Crystal	Symmetry	Method	States at the Fermi level [per eV per atom]
ZrFeCoSi₂	I4̄m2	r²SCAN	0.50
WFeB	P6̄2m	r²SCAN	0.36
Mo₃Pd₂N	P4₁32	r²SCAN	0.27
Ho₅Mg₂₄	I4̄3m	r²SCAN	0.61
Nb₅Mn₄Fe	P4/mmm	r²SCAN	0.51
ScIrGa₄Al	P4/mmm	r²SCAN	0.29
Ba₄Se	Pm3̄m	r2SCAN+rVV10	1.07
ordered YIn₀.₅Al₀.₅	P4/mmm	r²SCAN	0.41
Ba₃IrC₄	C2/m	r²SCAN	0.35
Y₂NiZn	Amm2	r²SCAN	0.85
Ca₈Ni₂Ag	P1̄	r²SCAN	0.76
Au4GeBi5	C2/m	r2SCAN+rVV10	0.44
Ti₄VZn	C2/m	r²SCAN	0.71
NaZnSb	P4/nmm	r²SCAN	0.080
MnRh₄AuGa₂	P4/mmm	r²SCAN	0.59
Mg₈PdZn₂	C2/m	r²SCAN	0.27
RhSi	P2₁/c	r²SCAN	0.074
BaCu₅Al₂	Immm	r²SCAN	0.48
Ru₂Al₃	I4/mmm	r²SCAN	0.23
Li₅Ni₃N₃	P6̄2m	r²SCAN	0.30
Y2Co14B	P42/mnm	r²SCAN	0.84
LiCaGe₂	Pnma	r²SCAN	0.33
Y₅ZrSb₆	C2/m	r2SCAN+rVV10	0.22
SmMnB₄	Pbam	r²SCAN	0.26